Computed values

| crystal | symmetry | case | theory | remark | result |
|---|---|---|---|---|---|
| CaYCuSi3 | Fmmm | - | r2SCAN | - | average Bader charge of Ca 1.38 e; average Bader charge of Y 1.67 e; average Bader charge of Cu -0.68 e; average Bader charge of Si -0.79 e |
| Li$_{2}$ZnSi | P6$_{3}$/mmc | - | r2SCAN | - | minimum anti-site pair energy 1.11 eV |
| Li$_{3}$TiF$_{8}$ | Cmcm | - | r2SCAN | - | magnetization M 0.08 μ_B/atom |
| K$_{2}$SiO$_{3}$ | Cmcm | - | r2SCAN | - | magnetization M 0.00 μ_B/atom |
| Nb$_{2}$Mn$_{3}$Si | P6$_{3}$/mmc | - | r2SCAN | - | DOS within ~0.4 eV of E$_{F}$ 0.809 states/eV per atom; spin polarization around the Fermi energy 19.06 %; VRH shear modulus G 114.7 GPa; aggregate Young's modulus Y (VRH) 280.4 GPa; C$_{11}$ 335.5 GPa; C$_{12}$ 79.75 GPa |
| SrCaSi2 | Pmc21 | - | r2SCAN | - | bare Drude plasma energy 2.04 eV; lowest principal unscreened plasma frequency 1.54 eV; lowest-energy plasmon 12.57 eV; fraction of incident sunlight absorbed by an opaque specimen 62 %; visible transmittance T$_{vis}$ at a film thickness of 10 nm 29 %; energy width ΔE of the hyperbolic window 0.00 eV |
| Na$_{2}$YAuI$_{5}$Br | P1 | - | revM06 | - | theoretical band gap E$_{g}$ 5.26 eV |
| LaNi$_{2}$ZnAl$_{4}$ | Immm | - | r2SCAN | - | bare Drude plasma energy 4.71 eV; lowest principal unscreened plasma frequency 4.10 eV; lowest-energy plasmon 14.37 eV; fraction of incident sunlight absorbed by an opaque specimen 41 %; visible transmittance T$_{vis}$ at a film thickness of 10 nm 24 %; energy width ΔE of the hyperbolic window 0.00 eV |
| La$_{4}$MgIr | F$\bar{4}$3m | - | r2SCAN | - | main component V$_{zz}$ of the EFG tensor at Mg 0.02 ×10²¹ V/m² |
| PdF$_{2}$ | P2$_{1}$/c | - | r2SCAN+rVV10 | - | magnetization M 0.00 μ_B/atom |
| Bi2OS2 | Ibam | +3% shear strain between [100] and [001] | r2SCAN+D3(BJ) | - | lowest q = 0 optical phonon frequency ν$_{opt}$ (minus sign if imaginary) -42.32 cm^-1; one-third of the trace of the high-frequency dielectric tensor 11.68; directionally averaged long-wavelength refractive index 3.417 |
| NbOI$_{2}$ | C2 | - | r2SCAN+rVV10 and r2SCAN | signs depend on the cell's orientation | piezoelectric stress coefficient e$_{34}$ 0.09 C m⁻²; piezoelectric stress coefficient e$_{36}$ -0.02 C m⁻² |
| NaZn$_{2}$(HPO$_{4}$)(PO$_{4}$) | P$\bar{1}$ | - | r2SCAN | - | elastic stiffness C24 6.0 GPa; elastic stiffness C25 0.3 GPa; elastic stiffness C26 10.9 GPa; elastic stiffness C34 -0.4 GPa; elastic stiffness C35 0.0 GPa; elastic stiffness C36 0.9 GPa |
| Co$_{4}$Rh | I4/m | (001)-plane biaxial strain: +2%, cell clamped out of plane | r2SCAN | - | mean NN distance 2.548 Å; shortest bond length from Rh to its first coordination sphere 2.585 Å; first-shell Rh bond distance (max.) 2.594 Å |
| Rb$_{3}$IrH$_{6}$ | Fm$\bar{3}$m | - | HSE06 | - | theoretical smallest valence-to-conduction band separation at the same k-point 4.52 eV; theoretical E$_{gap}$ with SO coupling 4.11 eV; theoretical lowest direct energy gap with spin–orbit effects 4.16 eV |
| hexagonal NiSe | P63/mmc | at 600 K | r2SCAN | - | κ$_{L}$ 2.5 W/m-K; lattice thermal conductivity κ$_{pure}$ of isotopically pure material 2.6 W/m-K; phonon thermal conductivity κ$_{ph}$ in grains of size 100 nm 2.3 W/m-K; thermal diffusivity α (lattice only) 1.0 mm²/s; heat capacity at constant volume (C$_{v}$) 2.53 MJ/(m³ K); heat-capacity-weighted anharmonic linewidth (% of frequency) 4.7 |